First-principles data

According to r²SCAN, In2TcTh6 [P-62m] has a hull distance of 0.0 meV/atom, a crystal binding energy relative to isolated atoms of 5.45 eV per atom, a density of states at the Fermi level of 0.83 per eV per atom, a band-structure Sommerfeld coefficient γ_band of 17.55 mJ/(mol K²), a calculated density of 10.92 g/cm^3 and a heat of formation with spin-orbit effects included of -0.273 eV per atom.
According to r2SCAN+rVV10, Mn2TaTe3 [P2_1/m] has a hull distance of 137 meV/atom, a crystal binding energy relative to isolated atoms of 4.16 eV per atom, a density of states at the Fermi level of 0.27 per eV per atom, a band-structure Sommerfeld coefficient γ_band of 3.84 mJ/(mol K²), a calculated density of 7.33 g/cm^3 and a heat of formation with spin-orbit effects included of -0.362 eV per atom.
According to r²SCAN, Ba3Pd3Zn [Cmcm] has a hull distance of 30 meV/atom, a crystal binding energy relative to isolated atoms of 3.38 eV per atom, a density of states at the Fermi level of 0.54 per eV per atom, a band-structure Sommerfeld coefficient γ_band of 8.96 mJ/(mol K²) and a calculated density of 6.78 g/cm^3.
At the r²SCAN level, Au4Cu3Mg2 [C2/m] shows a hull distance of 39 meV/atom, a crystal binding energy relative to isolated atoms of 3.48 eV per atom, a density of states at the Fermi level of 0.25 per eV per atom, a band-structure Sommerfeld coefficient γ_band of 5.22 mJ/(mol K²), a calculated density of 12.33 g/cm^3 and a heat of formation with spin-orbit effects included of -0.293 eV per atom.
According to r²SCAN, AlGeV6 [Pm-3] has a hull distance of 53 meV/atom, a crystal binding energy relative to isolated atoms of 4.72 eV per atom, a density of states at the Fermi level of 1.09 per eV per atom, a band-structure Sommerfeld coefficient γ_band of 20.56 mJ/(mol K²) and a calculated density of 6.24 g/cm^3.
According to r²SCAN, CuPd3S [P2_1] has a hull distance of 102 meV/atom, a crystal binding energy relative to isolated atoms of 3.98 eV per atom, a density of states at the Fermi level of 0.51 per eV per atom, a band-structure Sommerfeld coefficient γ_band of 6.05 mJ/(mol K²) and a calculated density of 9.22 g/cm^3.
At the r²SCAN level, As2BaCu3 [C2/m] shows a hull distance of 6 meV/atom, a crystal binding energy relative to isolated atoms of 3.76 eV per atom, a density of states at the Fermi level of 0.33 per eV per atom, a band-structure Sommerfeld coefficient γ_band of 4.68 mJ/(mol K²) and a calculated density of 6.82 g/cm^3.
At the r²SCAN level, Au2GeMn [Pmma] shows a hull distance of 113 meV/atom, a crystal binding energy relative to isolated atoms of 3.60 eV per atom, a density of states at the Fermi level of 0.35 per eV per atom, a band-structure Sommerfeld coefficient γ_band of 3.28 mJ/(mol K²), a calculated density of 12.21 g/cm^3 and a heat of formation with spin-orbit effects included of -0.124 eV per atom.
According to r²SCAN, Ag2Mg4Pd [R-3m] has a hull distance of 51 meV/atom, a crystal binding energy relative to isolated atoms of 2.68 eV per atom, a density of states at the Fermi level of 0.36 per eV per atom, a band-structure Sommerfeld coefficient γ_band of 5.95 mJ/(mol K²) and a calculated density of 5.20 g/cm^3.
According to r²SCAN, Ag2AlBa6 [Immm] has a hull distance of 23 meV/atom, a crystal binding energy relative to isolated atoms of 2.55 eV per atom, a density of states at the Fermi level of 0.75 per eV per atom, a band-structure Sommerfeld coefficient γ_band of 15.93 mJ/(mol K²) and a calculated density of 4.49 g/cm^3.
At the r2SCAN+U level, CoCrO6Pt [C2/c] shows a hull distance of 148 meV/atom, a density of states at the Fermi level of 0.21 per eV per atom, a band-structure Sommerfeld coefficient γ_band of 4.41 mJ/(mol K²), a calculated density of 7.33 g/cm^3 and a heat of formation with spin-orbit effects included of -1.163 eV per atom.
At the r²SCAN level, HfTi4Mn [C2/m] shows a hull distance of 40 meV/atom, a crystal binding energy relative to isolated atoms of 4.73 eV per atom, a density of states at the Fermi level of 0.71 per eV per atom, a band-structure Sommerfeld coefficient γ_band of 10.02 mJ/(mol K²), a calculated density of 7.08 g/cm^3 and a heat of formation with spin-orbit effects included of -0.016 eV per atom.